Calculated properties

Au9BaSr2 (No. 166) | r2SCAN | energy above hull: 59 meV/atom | cohesive energy: 3.62 eV/atom | states at Fermi level: 0.42 per eV per atom | unenhanced Sommerfeld coefficient: 11.8 mJ/(mol K²) | density: 12.83 g/cm³ | formation energy with spin-orbit coupling: -0.590 eV/atom
AuI8Rb2 (No. 12) | r2SCAN+rVV10 | energy above hull: 86 meV/atom | cohesive energy: 2.14 eV/atom | states at Fermi level: 0.15 per eV per atom | unenhanced Sommerfeld coefficient: 3.7 mJ/(mol K²) | density: 4.74 g/cm³ | formation energy with spin-orbit coupling: -0.586 eV/atom
Al4InSr2Zn3 (No. 115) | r2SCAN | energy above hull: 42 meV/atom | cohesive energy: 2.78 eV/atom | states at Fermi level: 0.32 per eV per atom | unenhanced Sommerfeld coefficient: 7.5 mJ/(mol K²) | density: 4.58 g/cm³
Au2Sn (No. 139) | r2SCAN | energy above hull: 46 meV/atom | cohesive energy: 3.41 eV/atom | states at Fermi level: 0.29 per eV per atom | unenhanced Sommerfeld coefficient: 2.07 mJ/(mol K²) | density: 14.11 g/cm³ | formation energy with spin-orbit coupling: -0.034 eV/atom
Mg5Sn6 (No. 12) | r2SCAN | energy above hull: 136 meV/atom | cohesive energy: 2.60 eV/atom | states at Fermi level: 0.37 per eV per atom | unenhanced Sommerfeld coefficient: 9.5 mJ/(mol K²) | density: 5.03 g/cm³ | formation energy with spin-orbit coupling: -0.042 eV/atom
HfPd5Zn (P4/mmm) | r2SCAN | energy above hull: 88 meV/atom | cohesive energy: 4.67 eV/atom | states at Fermi level: 0.35 per eV per atom | unenhanced Sommerfeld coefficient: 5.74 mJ/(mol K²) | density: 11.48 g/cm³ | formation energy with spin-orbit coupling: -0.619 eV/atom
P2SbZr5 (No. 140) | r2SCAN | energy above hull: 0.0 meV/atom | cohesive energy: 5.92 eV/atom | states at Fermi level: 0.45 per eV per atom | unenhanced Sommerfeld coefficient: 8.40 mJ/(mol K²) | density: 6.81 g/cm³ | formation energy with spin-orbit coupling: -1.194 eV/atom
Ca3SnBi4 (Pmn21) | r2SCAN+rVV10 | energy above hull: 56 meV/atom | cohesive energy: 3.19 eV/atom | states at Fermi level: 0.35 per eV per atom | unenhanced Sommerfeld coefficient: 6.64 mJ/(mol K²) | density: 7.37 g/cm³ | formation energy with spin-orbit coupling: -0.658 eV/atom
Ca3Ni6RuB2 (R-3m) | r2SCAN | energy above hull: 42 meV/atom | cohesive energy: 4.66 eV/atom | states at Fermi level: 0.73 per eV per atom | unenhanced Sommerfeld coefficient: 20.6 mJ/(mol K²) | density: 6.11 g/cm³
EuN7Si4Yb (No. 186) | r2SCAN | energy above hull: 0.0 meV/atom | cohesive energy: 5.75 eV/atom | states at Fermi level: 0.65 per eV per atom | unenhanced Sommerfeld coefficient: 19.9 mJ/(mol K²) | density: 5.88 g/cm³
CmAg5 (No. 216) | r2SCAN | energy above hull: 12 meV/atom | cohesive energy: 3.15 eV/atom | states at Fermi level: 0.53 per eV per atom | unenhanced Sommerfeld coefficient: 1.49 ×10⁻⁴ k_B/K per atom | density: 10.98 g/cm³ | net moment: 7.41 μB per formula unit
Li2O6PaW (No. 2) | r2SCAN | energy above hull: 103 meV/atom | cohesive energy: 6.24 eV/atom | states at Fermi level: 0.05 per eV per atom | unenhanced Sommerfeld coefficient: 1.3 mJ/(mol K²) | density: 7.43 g/cm³ | formation energy with spin-orbit coupling: -2.796 eV/atom
CaIn2Pd9 (No. 123) | r2SCAN | energy above hull: 42 meV/atom | cohesive energy: 4.13 eV/atom | states at Fermi level: 0.73 per eV per atom | unenhanced Sommerfeld coefficient: 20.5 mJ/(mol K²) | density: 10.38 g/cm³
TaVW6 (No. 123) | r2SCAN | energy above hull: 14 meV/atom | cohesive energy: 7.64 eV/atom | states at Fermi level: 0.37 per eV per atom | unenhanced Sommerfeld coefficient: 7.04 mJ/(mol K²) | density: 17.56 g/cm³ | formation energy with spin-orbit coupling: -0.076 eV/atom
Y6C3TeS2 (C2/m) | r2SCAN | energy above hull: 42 meV/atom | cohesive energy: 5.99 eV/atom | states at Fermi level: 0.016 per eV per atom | unenhanced Sommerfeld coefficient: 0.5 mJ/(mol K²) | density: 5.20 g/cm³ | formation energy with spin-orbit coupling: -1.347 eV/atom
Ce2Ni7 (No. 194) | r2SCAN | energy above hull: 0.0 meV/atom | cohesive energy: 4.82 eV/atom | states at Fermi level: 1.12 per eV per atom | unenhanced Sommerfeld coefficient: 23.67 mJ/(mol K²) | density: 9.16 g/cm³
CF2La4N (No. 10) | r2SCAN | energy above hull: 38 meV/atom | cohesive energy: 5.72 eV/atom | states at Fermi level: 0.38 per eV per atom | unenhanced Sommerfeld coefficient: 7.12 mJ/(mol K²) | density: 6.79 g/cm³
Cs3Mo6O2(PO4)2(P2O7)4 (P-1) | r2SCAN+U | energy above hull: 0.0 meV/atom | states at Fermi level: 0.07 per eV per atom | unenhanced Sommerfeld coefficient: 8.5 mJ/(mol K²) | density: 3.69 g/cm³
Nb14RuPt (Cmmm) | r2SCAN | energy above hull: 32 meV/atom | cohesive energy: 6.54 eV/atom | states at Fermi level: 0.85 per eV per atom | unenhanced Sommerfeld coefficient: 32.2 mJ/(mol K²) | density: 9.49 g/cm³ | formation energy with spin-orbit coupling: -0.168 eV/atom
AuGa2IrSr (No. 129) | r2SCAN | energy above hull: 41 meV/atom | cohesive energy: 4.23 eV/atom | states at Fermi level: 0.47 per eV per atom | unenhanced Sommerfeld coefficient: 5.55 mJ/(mol K²) | density: 10.11 g/cm³ | formation energy with spin-orbit coupling: -0.617 eV/atom
AlGaZn3 (No. 12) | r2SCAN | energy above hull: 113 meV/atom | cohesive energy: 2.06 eV/atom | states at Fermi level: 0.27 per eV per atom | unenhanced Sommerfeld coefficient: 3.25 mJ/(mol K²) | density: 5.89 g/cm³
GaMgPdSr (No. 160) | r2SCAN | energy above hull: 70 meV/atom | cohesive energy: 3.15 eV/atom | states at Fermi level: 0.43 per eV per atom | unenhanced Sommerfeld coefficient: 4.08 mJ/(mol K²) | density: 4.82 g/cm³
Sr6In2Ga (Fmmm) | r2SCAN | energy above hull: 62 meV/atom | cohesive energy: 2.40 eV/atom | states at Fermi level: 0.74 per eV per atom | unenhanced Sommerfeld coefficient: 15.75 mJ/(mol K²) | density: 3.83 g/cm³
Ba4Cu5FeO14Y2 (No. 65) | r2SCAN+U | energy above hull: 31 meV/atom | states at Fermi level: 0.17 per eV per atom | unenhanced Sommerfeld coefficient: 10.4 mJ/(mol K²) | density: 6.31 g/cm³